With HSE06, we obtain for ZrSn2CuN (P4/mmm) a unit-cell volume of 93.77 Å³ and a number of atoms in the cell of 5. With r2SCAN+rVV10, we obtain for tetragonal BaMgSb (P4/nmm, #129) a unit cell volume (Z = 2) of 193.5 Å³. Calculations on tetragonal Ir3V2Zn (P4/mmm, #123) with r2SCAN yield a unit cell volume of 82.50 Å³ and a number of formula units Z of 1. Calculations on tetragonal Ni2SnU2 (P4/mbm, #127) with r2SCAN yield a unit cell volume of 196.8 Å³ and a number of atoms in the cell of 10. With MACE-MPA-0 (machine-learned potential), we obtain for orthorhombic Cu2Ge5SiSr2 (Amm2, #38) a unit-cell volume of 405.9 Å³ and a number of formula units Z of 2. Calculations on Mg3Sb2 (Pn-3m) with MACE-MPA-0 (machine-learned potential) yield a unit cell volume of 299.5 Å³ and a number of atoms in the cell of 10. With r2SCAN, we obtain for orthorhombic Pt2SiYb (Pnma, #62) a unit cell volume of 275.8 Å³ and a number of atoms in the cell of 16. Calculations on monoclinic CuO4P (Cc, #9) with r2SCAN+rVV10 yield a volume of the conventional unit cell (Z = 4) of 273.6 Å³. With HSE06, we obtain for monoclinic MgO6Pb2Ru (C2/m, #12) (remark: doubtful) a unit cell volume (Z = 2) of 243.9 Å³. Calculations on orthorhombic CrO4Pb (Cmmm, #65) with PBEsol yield a conventional cell volume (12 atoms) of 140.6 Å³. With HSE06, we obtain for tetragonal Co6HfSc4Ta (I4/mmm, #139) a volume of the unit cell of 386.5 Å³, a number of atoms in the cell of 24 and a volume per atom of 16.10 Å³. With optB88-vdW, we obtain for monoclinic ClKO3 (P2_1/m, #11) a unit cell volume of 168.7 Å³, a number of formula units Z of 2 and a volume per atom of 16.87 Å³. Calculations on cubic NP3Sc4 (Pm-3m, #221) with PET-OMat-S (machine-learned potential) yield a conventional cell volume of 137.3 Å³ and a number of atoms in the cell of 8. With r2SCAN+D3(BJ)-ATM, we obtain for orthorhombic Bi2O6Se (Ccce, #68) a conventional cell volume of 497.0 Å³ and a number of formula units Z of 4. With PET-MAD-S 1.6 (machine-learned potential), we obtain for tetragonal Bi4Sc4Se3Te (I4mm, #107) a volume of the unit cell of 614.3 Å³ and a number of formula units Z of 2. With r2SCAN, we obtain for tetragonal Ga2SeTe (P4mm, #99) a cell volume V of 95.62 Å³, a number of formula units Z of 1 and a volume per atom of 23.90 Å³.